Computed values

r²SCAN predicts that ordered BaHf<sub>0.5</sub>Ti<sub>0.5</sub>N<sub>2</sub> in P4mm has a conduction-band effective mass of 0.36 m0. r²SCAN gives ordered Mg<sub>0.25</sub>Hg<sub>0.5</sub>Zn<sub>0.25</sub>Te in P3m1 a conduction-band effective mass of 0.06 m0. r2SCAN+U gives CdMnO2Cl in P21/m a conduction-band effective mass of 1.20 m0. r²SCAN gives NaPS<sub>2</sub> in R3m a conduction-band effective mass of 0.24 m0.